Simulation summary

| Compound | Symmetry | Method | Modulus of rigidity (G) [GPa] | Tensile modulus [GPa] | Poisson's ratio | Theoretical density [g cm⁻³] | Inverse volume compressibility [GPa] | Universal anisotropy factor AU |
|---|---|---|---|---|---|---|---|---|
| CuNi2O6Sb | R3 | r2SCAN+U | 90.1 | 234 | 0.30 | 6.44 | 191 | 0.03 |